Calculated properties

Within r2SCAN+rVV10, Cu<sub>3</sub>Mo<sub>2</sub>Cl<sub>9</sub> (P1, #1) is found to have a heat of formation of -0.97 eV/atom.

Pr<sub>5</sub>Si<sub>3</sub>O<sub>12</sub>N (P6<sub>3</sub>/m, #176) was studied in r2SCAN, where its heat of formation equals -3.32 eV/atom.